Computed values

Formula  Space group  Theory  Result
Co2TiSi  Fm-3m  DFT (r2SCAN)  interband ε2 (3 eV) 34; interband ε2 (5 eV) 9.8
Ag1 S2 Sc1 Se1 Sn1  Cmcm  DFT (r2SCAN)  bulk over shear modulus 1.91; longitudinal sound speed 3.84 km/s; transverse sound speed 2.13 km/s; mean sound speed 2.38 km/s; Debye temperature 248 K; minimum lattice thermal conductivity 0.55 W/(m K)